| crystal | space group | method | remark | result |
|---|---|---|---|---|
| dicobalt silicide | P6₃/mmc | GFN1-xTB (tight binding) | - | cell volume 65.48 Å³; number of formula units Z 2 |
| TiHf3S5Se3 | P3m1 | rVV10 | - | volume of the conventional unit cell 280.6 Å³; number of atoms in the cell 12 |
| RhTeCl | C2/m | rVV10 | - | unit cell volume (12 atoms) 286.5 Å³ |
| HfSnSeS2 | Pnma | r2SCAN | - | unit-cell volume 515.6 Å³; number of atoms in the cell 20; volume per atom 25.78 Å³ |
| CaAg2In | Fm-3m | r²SCAN+SOC | - | cell volume V 342.9 Å³; number of atoms in the cell 16; volume per atom 21.43 Å³ |
| Sn5Ge10Pb | P3m1 | MACE-MPA-0 (machine-learned potential) | - | unit cell volume (16 atoms) 448.1 Å³; volume per atom 28.00 Å³ |
| ZnRa₂N₂ | I4/mmm | r²SCAN+rVV10 | - | unit cell volume 240.0 Å³; number of atoms in the cell 10 |
| CoSrSb | P6₃/mmc | r2SCAN | doubtful: the run may have ended in a false, metastable or unconverged electronic or spin state | cell volume V 150.7 Å³; number of atoms in the cell 6 |
| Fe₄ScLuC₄ | F222 | r2SCAN | - | unit cell volume (Z = 4) 420.6 Å³ |
| spinel magnesium indate | Fd3̄m | AM05 | - | volume of the unit cell (Z = 8) 737.6 Å³; volume per atom 13.17 Å³ |
| FeAg₂RbF₈ | P1̄ | r²SCAN+U | - | cell volume V (12 atoms) 189.5 Å³ |
| SnInYSrO₆ | R3 | r²SCAN+D3(BJ)-ATM | - | volume of the conventional unit cell (hexagonal axes) 421.0 Å³; number of formula units Z 3; volume per atom 14.03 Å³ |
| rutile NbO2 | P42/mnm | PET-MAD-S 1.6 (machine-learned potential) | - | unit cell volume (Z = 2) 70.75 Å³; volume per atom 11.79 Å³ |
| 1T-vanadium(IV) selenide | - | HSE06+D3(BJ) | - | unit cell volume 56.94 Å³; number of atoms in the cell 3 |
| Nb₂Ag₂S₅ | Pnma | r²SCAN+rVV10 | - | cell volume 667.8 Å³; number of atoms in the cell 36 |
| IrZrS₄ | Pm | r²SCAN+rVV10 | - | cell volume V (Z = 1) 116.7 Å³ |